Calculated properties

Within r²SCAN, CsAl3 in I-4m2 is found to have a magnetic moment of 0.0 μ_B/atom.
Within r²SCAN+rVV10, NaTlO in Pnma is found to have a magnetic moment of 0.0 μ_B/atom.
Within r²SCAN+U, K2Li3Mn4O10 in P1 is found to have a magnetic moment of 0.0 μ_B/atom.
Na2Ba4W2O11 in Amm2 was studied in r²SCAN, where its magnetic moment equals 0.0 μ_B/atom.
Within r²SCAN, Hf3Ta4Pd in P4/mmm is found to have a magnetic moment of 0.0 μ_B/atom.
Within GGA-PBE, cobalt sulfarsenide (CoAsS) in Pmn21 is found to have a magnetic moment of 0.0 μ_B/atom.
Within r²SCAN+rVV10, PbVO3Cl in Pnma is found to have a magnetic moment of 0.0 μ_B/atom.
ZnGa4O4(PO4)2 in I-4 was studied in r²SCAN, where its magnetic moment equals 0.0 μ_B/atom.
K2ZnS2 in Ibam was studied in r²SCAN, where its magnetic moment equals 0.0 μ_B/atom.
YNi2 in P6/mmm was studied in GGA-PBE, where its magnetic moment equals 0.0 μ_B/atom.
Within r²SCAN+rVV10, SnAs4Te4 in P-3m1 is found to have a magnetic moment of 0.0 μ_B/atom.
Within optB86b-vdW, Na2Ca2N in R-3m is found to have a magnetic moment of 0.0 μ_B/atom.